DFT results

[RPA@PBEsol] MnWB4 in Immm (remark: doubtful: it includes the strain energy of another functional's geometry): energy of mixing ΔE_mix (reference states: MnB2 and WB2, both in space group P6/mmm) = -10.83 meV per atom